Simulation summary

fluorite-type CoSi2 in Fm-3m, no. 225, uniaxial strain ∥ [111]: -3% by r²SCAN-L → electronic density of states near the Fermi level (within about 0.2 eV) 0.344 states/eV per atom, ⟨v_F⟩ 7.309 10⁵ m/s, E(ε) − E(0) 9.735 meV per atom, σ (uniaxial, tension positive) -7.856 GPa
O6 Sr1 V2 in Pnma, no. 62, at 600 kelvin by r2SCAN → a-axis lattice thermal conductivity 1.4 W/m·K, b-axis lattice thermal conductivity 3.9 W/m·K, lattice thermal conductivity κ_l in the c direction 1.2 W/m·K